First-principles data

Formula & Space group & Functional & Volume of the conventional unit cell [Å³] & Number of formula units Z \\
\hline
TiCuSn & P63mc & MACE-MPA-0 (machine-learned potential) & 102.7 & 2 \\